Formula	Space group	Functional	Remark	Result
ZrCaO3	R-3c	HSE06 hybrid DFT	-	unit cell volume (hexagonal axes, Z = 6) 393.9 Å³; volume per atom 13.13 Å³
Ru3Mo	P63/mmc	AM05	-	unit cell volume 109.0 Å³; number of formula units Z 2
TaZrC2	P4/mmm	WC	-	unit cell volume 47.20 Å³; number of atoms in the cell 4
Be2Pt	P4/nmm	r2SCAN meta-GGA	-	unit cell volume 62.64 Å³; number of atoms in the cell 6; volume per atom 10.44 Å³
Fe4CaSb12 skutterudite	-	revPBE	-	unit cell volume (34 atoms) 792.5 Å³
BaLaNbVO6	Pc	r2SCAN meta-GGA	-	unit cell volume (20 atoms) 262.0 Å³
CoFeCeP2	I-4m2	GGA-PBE	-	unit cell volume (Z = 2) 150.2 Å³; volume per atom 15.02 Å³
In2SmO4Cl	P4/mmm	r2SCAN meta-GGA	-	unit cell volume (Z = 1) 129.3 Å³
CuSCN	Pbca	r2SCAN+D3	-	unit cell volume 504.6 Å³; number of atoms in the cell 32
calcite-type MgCO3	-	GGA-PBE	-	unit cell volume (hexagonal axes, 30 atoms) 289.0 Å³; volume per atom 9.633 Å³
Al2Ti	Pmmn	optPBE-vdW	-	unit cell volume (Z = 2) 100.9 Å³; volume per atom 16.81 Å³
InCoLiF6	P321	PBE+U	-	unit cell volume 334.5 Å³; number of atoms in the cell 27
TiZrS4Br3Cl	P1	HSE06+D3(BJ)	-	unit cell volume 234.5 Å³; number of atoms in the cell 10; volume per atom 23.45 Å³
TiSrO3	P4mm	GGA-PBEsol	-	unit cell volume (5 atoms) 59.30 Å³
PtFe7	Im-3m	SevenNet-0 (machine-learned potential)	-	unit cell volume 200.0 Å³; number of formula units Z 2
Ti4CuInN2	P-6m2	GGA-PBEsol	-	unit cell volume 104.6 Å³; number of atoms in the cell 8
Sn2Au2LaSr	C2/m	r2SCAN meta-GGA	doubtful: it relaxed to a cell whose proportions differ from the given one's by over 8%	unit cell volume (12 atoms) 333.7 Å³
GaAlIn2O6	R3	PBE+D3(BJ)	-	unit cell volume (hexagonal axes, 30 atoms) 332.4 Å³; volume per atom 11.08 Å³
Na6OTe2	P-3m1	r2SCAN+D3(BJ)-ATM	-	unit cell volume (9 atoms) 203.8 Å³; volume per atom 22.64 Å³
Li2KAs	Pmmn	HSE06 hybrid DFT	-	unit cell volume 185.6 Å³; number of formula units Z 2
IrGe	P213	PET-MAD-S 1.6 (machine-learned potential)	-	unit cell volume (Z = 4) 117.5 Å³; volume per atom 14.69 Å³
AlBNP	P3m1	r2SCAN meta-GGA	-	unit cell volume (4 atoms) 45.80 Å³; volume per atom 11.45 Å³
AuSn2	R-3m	optB88-vdW	-	unit cell volume (hexagonal axes, Z = 3) 244.8 Å³; volume per atom 27.20 Å³
SrSnO3	Imma	GGA-PBEsol	-	unit cell volume (20 atoms) 265.9 Å³; volume per atom 13.30 Å³
ReCuN2	P63/mmc	r2SCAN meta-GGA	-	unit cell volume (Z = 2) 85.44 Å³; volume per atom 10.68 Å³
AlRu4Ta3	P4/mmm	r2SCAN meta-GGA	-	unit cell volume 121.7 Å³; number of formula units Z 1
V4La3O12	P21/m	r2SCAN meta-GGA	-	unit cell volume 453.3 Å³; number of formula units Z 2
Mo2WN	C2/m	r2SCAN meta-GGA	-	unit cell volume (80 atoms) 1034 Å³; volume per atom 12.92 Å³
VMo4	R-3m	r2SCAN meta-GGA	-	unit cell volume (hexagonal axes) 227.0 Å³; number of atoms in the cell 15
LiGeTaO5	C2/c	GGA-PBEsol	-	unit cell volume (Z = 4) 403.3 Å³; volume per atom 12.60 Å³
RuTaAs	F-43m	r2SCAN meta-GGA	-	unit cell volume (12 atoms) 209.6 Å³
BiAu2AgSr4	R-3m	HSE06 hybrid DFT	-	unit cell volume (hexagonal axes) 762.7 Å³; number of formula units Z 3